crystal  space group  system  functional  remark  magnetization M [μ_B/atom]
AlRh₂V  I4/mmm  -  r²SCAN  -  0.3
Cs2CuCrSe4  Fddd  -  r2SCAN+rVV10  -  0.1
Au₂CeSi₂  I4/mmm  -  HISS  -  0.2
Fe2Co3Ge  P-3m1  (10-10) surface, 10.3 Å film  GGA-PBEsol  -  1.6
Na3GdMn3O3(AsO4)3  P63/m  -  r2SCAN+U  -  0.8
CoPt₇Si₂  I4/mmm  -  SOGGA  -  0.3
Nb₂Se₈TiW  Pmm2  -  rVV10  doubtful  0.1
Pd3Ni13  P-6m2  at 5 GPa  SOGGA  -  0.6
Au₄Gd₃Y  Pmm2  -  r²SCAN  -  0.0
CLa₄O₁₀Sc₄  C2/m  -  r²SCAN  -  0.0
Fe₆GeSi  P4/mmm  -  r²SCAN  -  1.9
Cl₈Cu₂PdTl  P-1  -  r2SCAN+rVV10  -  0.0
PaZrCo2  Amm2  -  r²SCAN  -  0.0
Al₂Co₃O₁₂Si₃ garnet  -  -  GGA-PBEsol  in its own antiferromagnetic order  0.0
TmN  Fm-3m  -  r²SCAN  4f moments left out  0.0
Np₂Se₆Tl₃Y  C2/m  -  r2SCAN+rVV10  -  0.7
IrMo₂O₆  P-3m1  pressurized to 2.5 GPa  r2SCAN+SOC  not the ground state  0.4
CrO₁₁P₄  P-1  -  r2SCAN+U  -  0.2
AlCu₂Mn Heusler alloy  -  (110) facet, t_film = 4.1 Å  HSE  -  1.2
BiNbO₆Ti  Pna2₁  -  HSE  -  0.0
AgIrS₂  R-3m  -  r2SCAN+rVV10  -  0.0
WMn2Pt  P4/mmm  +1.6% uniaxial strain along [110], other dimensions held  WC  -  0.5
Rh₆V₃Zr  P2₁/m  -  r²SCAN  -  0.2
Al₅Co₆Ta  Cmmm  -  r²SCAN  -  0.0